DFT results

## rhombohedral Sr7Hf(BO3)6 (R-3), Li_Sr, site 18f at 0.04 0.46 0.32
HSE06 results
remark: further charges may be stable
ε(0/-1) − E_v: 0.95 eV
E_c − ε(0/-1): 5.17 eV

## CdCN2 (01-12)/BaAl2O4 (0001)
r2SCAN+rVV10 results
work of separation per unit area: 1.17 J m-2
shortest nearest-neighbor distance across the interface: 1.89 angstrom
dipole-induced potential shift at the interface: 0.302 eV

## cubic PtCuZnGa (F-43m)
r2SCAN results
DOS at the Fermi level: 0.27 per eV per atom

## tetragonal Cd2SeS (P-4m2)
r2SCAN+rVV10 results
C11: 84.5 GPa
C12: 37.8 GPa
C13: 52.8 GPa
C33: 69.0 GPa
C44: 22.4 GPa
C66: 8.2 GPa